| crystal | symmetry | method | volume of the unit cell [Å³] | number of atoms in the cell |
|---|---|---|---|---|
| Cs2TiF6 | Fm-3m | PET-MAD-S 1.6 (machine-learned potential) | 725.1 | 36 |